Simulation summary

1. BiScIn2O6 (R3): r2SCAN shifted to the HSE06 gap n_⊥c (λ = 589 nm) 2.29, real part of the refractive index for E ∥ c at 589 nm 2.23
2. V3C (Pmmn): r2SCAN meta-GGA imaginary part of the interband dielectric function at 3 eV 24, imaginary part of the interband dielectric function at 5 eV 9.7
3. TiV2Co6Sn3 (Immm), at a pressure of 16 GPa: r2SCAN meta-GGA lowest zone-center optical phonon frequency (negative if imaginary) 78.51 cm⁻¹
4. scheelite-type thulium orthovanadate, (001) facet, 5.5 Å thick layer: DFT (PBEsol) magnetization M 0.33 Bohr magnetons per atom
5. Ga–Ge–Sb–S glass (13 at.% Ga, 25 at.% Ge, 32 at.% Sb and 30 at.% S): r2SCAN+rVV10 (remark: a learned potential made the glass; its conductivities tend to be high) minimum thermal conductivity κ_min at 300 K from the Cahill model 0.44 W/mK, high-T Cahill-Watson-Pohl minimum thermal conductivity 0.45 W/mK, longitudinal sound velocity v_l 3.35 km/s, transverse elastic wave velocity 1.91 km/s
6. Cu2HfF8 (I422): r2SCAN+U V/N 12.7 Å³/atom
7. Al2TeS2 (I41md), electrons: r2SCAN+SOC thermopower at 300 K for a doping level of 1e+18 cm⁻³ -445 μV K⁻¹, thermopower at 300 K for a doping level of 1e+19 cm⁻³ -263 μV K⁻¹, thermopower at 300 K for a doping level of 1e+20 cm⁻³ -159 μV K⁻¹, thermopower at 300 K for a doping level of 1e+21 cm⁻³ -67 μV K⁻¹
8. MnCo5Ga2 (P4/mmm), (112) facet: r2SCAN meta-GGA surface energy σ 2.08 J/m2
9. Ni2CuIn (I4/mmm): r2SCAN meta-GGA magnitude of C_Q(Cu) 9.33 MHz, frequency of the uppermost Cu NQR line 4.67 MHz, In-site V_zz -2.73 ×10²¹ V/m², η of the EFG at In 0.00, magnitude of C_Q(In) 51.0 MHz, frequency of the uppermost In NQR line 8.50 MHz
10. CaGa2S4 (calcium gallium sulfide) (Fddd), (010) facet, terminated by S over 2 Ca, from the bulk band edges: HSE06 hybrid DFT surface ionization potential 6.23 eV
11. ScNi3Ga2 (P6_3/mmc): r2SCAN meta-GGA ω_p 4.5 eV, ⟨v_F²⟩^(1/2) 0.46 ×10⁶ m/s, density of states at the Fermi level for both spins 0.48 per eV per atom, λ_ep 0.22, electron-phonon coupling parameter for transport 0.23, phonon energy at which the cumulative transport electron-phonon coupling reaches half its total 18 meV
12. TlSbP2S6 (P21): r2SCAN+rVV10 ΔE_f -0.39 eV/atom
13. ZnC4N2S4O8F12 (P21/c), (10-1) surface, ending in F (out of OF) over F (out of NF), C, F, O, SF, O, N (out of NF), CF, O (out of OF), F, O, S, Zn, S, O, F, OF, CF, NF, C, O, F, SF, O, O, SF, F, O, C, NF, CF, OF and F, from the bulk band edges: r2SCAN+rVV10 conduction band minimum below the vacuum level 1.81 eV
14. NaNiO2 (sodium nickel dioxide) (C2/c): r2SCAN+U volumetric mass density 4.83 g/cm3; vs experimental value: NaNiO2 (monoclinic low-temperature form, C2/m): density = 4.72 g/cm³
15. Ti6Pd5Cu (Immm): r2SCAN meta-GGA average Bader charge of Ti 1.22 e, average Bader charge of Pd -1.30 e, average Bader charge of Cu -0.84 e
16. La3Pd2Sb4 (C2/m): r2SCAN+rVV10 unscreened Drude plasma frequency ħω_p 2.57 eV, minimum unscreened plasma energy over polarizations 2.21 eV, lowest plasmon energy 13.64 eV, percentage of solar radiation absorbed by an opaque slab 51 %, luminous transmittance of a 10 nm thick film 30 %, width of the hyperbolic region 0.00 eV
17. CH4 (methane) (C2/c), at a pressure of 4 GPa: HSE06+D3 lowest zone-center optical phonon frequency (negative if imaginary) 113.2 cm⁻¹
18. epsilon-Ag2V4O11 (C2/m), interstitial Ag, in equilibrium with the phases into which the crystal would decompose: r2SCAN with HSE06 band edges defect formation enthalpy with the Fermi energy at midgap 0.22 eV
19. BaSrMgAs2 (Cmc2_1): r2SCAN+SOC σ_aa/τ at zero doping and T = 600 K 5.3e-05 ×10¹⁸ per Ω m s, σ_aa/τ at zero doping and T = 900 K 0.0055 ×10¹⁸ per Ω m s, intrinsic electrical conductivity in the b direction divided by the relaxation time at 600 K 1.3e-05 ×10¹⁸ per Ω m s, intrinsic electrical conductivity in the b direction divided by the relaxation time at 900 K 0.0012 ×10¹⁸ per Ω m s, undoped electrical conductivity over relaxation time along the c axis at 600 K 2.3e-05 ×10¹⁸ per Ω m s, undoped electrical conductivity over relaxation time along the c axis at 900 K 0.0023 ×10¹⁸ per Ω m s
20. CeCoGe2 (Cmcm): r2SCAN meta-GGA Co-site V_zz -2.19 ×10²¹ V/m², η of the EFG at Co 0.25, magnitude of C_Q(Co) 22.3 MHz, frequency of the uppermost Co NQR line 4.74 MHz
21. Al2TeSeCl2 (Cm): r2SCAN+rVV10 electron effective mass for density of states calculations 0.88 m_e, effective density of states at the conduction band edge at 300 K 2.1e+19 per cm³, ΔE to next CB 0.95 eV, effective mass of a hole (m*_h) 0.61 m_e, hole DOS mass m_dh 3.2 m_e, N_v at 300 K 1.4e+20 per cm³
22. SrCaRh2Zn (Imm2): r2SCAN meta-GGA bulk modulus B 74 GPa
23. NaTaN2 (R-3m), hole-type charge carriers: r2SCAN+SOC thermopower at 900 K for a doping level of 1e+18 cm⁻³ 700 μV K⁻¹, thermopower at 900 K for a doping level of 1e+19 cm⁻³ 503 μV K⁻¹, thermopower at 900 K for a doping level of 1e+20 cm⁻³ 313 μV K⁻¹, thermopower at 900 K for a doping level of 1e+21 cm⁻³ 166 μV K⁻¹
24. Mg2RuIn (Imm2): r2SCAN meta-GGA bulk modulus B 88 GPa
25. KNa2Sb (Fm-3m), -1.6% isotropic strain within the (001) plane: DFT (PBEsol) lowest zone-center optical phonon frequency (negative if imaginary) 88.75 cm⁻¹, direction-averaged lattice contribution to the thermal conductivity at 300 K 1.384 W/mK, κ_L (⊥ c, 300 K) 1.395 W/mK, c-axis lattice thermal conductivity at 300 K 1.361 W/mK, mean phonon thermal conductivity κ_ph at 300 K, excluding phonon-isotope scattering 1.386 W/mK
26. anatase-structured TiO2(101) covered by Ga(010): r2SCAN+rVV10 interfacial distance 1.96 Å
27. WAl4 (Cm), neutral tungsten vacancy (V(W)), W-rich growth, Wyckoff site 4b at x = 0.16, y = 0.36, z = 0.66: r2SCAN meta-GGA formation energy without structural relaxation 2.49 eV, total magnetic moment change ΔM 0.0 μB
28. norsethite barium magnesium carbonate (R-3c), antisite magnesium on the barium sublattice (Mg(Ba)), in the growth limit that most favours this defect: r2SCAN with HSE06 band edges (remark: further charges may be stable) charge-state +1 formation energy (E_F at the VB maximum) 0.82 eV, charge-state 0 formation energy (E_F at the VB maximum) 1.90 eV
29. Li3Cu2O4 (C2/m): r2SCAN meta-GGA average Bader charge of Li 0.89 e, average Bader charge of Cu 1.17 e, average Bader charge of O -1.25 e
30. CuGaSeS (I212121): HSE06+SOC thermopower S (undoped, T = 900 K) -620 μV K⁻¹
31. brownmillerite-type C2A: r2SCAN meta-GGA ratio of bulk modulus to shear modulus 1.82, longitudinal sound velocity 8.77 km/s, v_t 4.94 km/s, average speed of sound 5.50 km/s, T_D 730 K, minimum lattice contribution to the thermal conductivity 2.1 W/mK
32. BaCaAsF (P4/nmm): SevenNet-l3i5+D3(BJ) (machine-learned potential) lowest zone-center optical phonon frequency (negative if imaginary) 28.82 cm⁻¹